| Formula | Space group | Theory | Remark | Result | experiment |
|---|---|---|---|---|---|
| Cs$_2$AgNiCl$_6$ | I4/mmm | r2SCAN+U+rVV10 | - | density of states at the Fermi energy 0.065 per eV per atom | - |
| Dy3CuSiS7 | P63 | r2SCAN | 4f levels left out | energy above hull (E$_{hull}$) 0.0 meV atom⁻¹; density ρ 5.57 g/cm3 | density 5.591 g/cm³ (hexagonal, calculated from X-ray cell) |